DFT results

HSE06 hybrid DFT predicts that Y2In2AlN5 (space group R-3m) has a volume of the conventional unit cell (hexagonal axes, Z = 3) of 372.5 Å³.

r²SCAN+D4 gives ordered LaSBr0.5I0.5 (space group Pmm2) a conventional cell volume of 214.8 Å³ and a number of atoms in the cell of 6.

r2SCAN meta-GGA gives Hg3V2O6 (space group C2/m) a volume of the unit cell (Z = 2) of 400.4 Å³ and a volume per atom of 18.20 Å³.

r2SCAN meta-GGA gives Cu3NbSe4 (space group I-42m) a volume of the unit cell (Z = 2) of 348.6 Å³.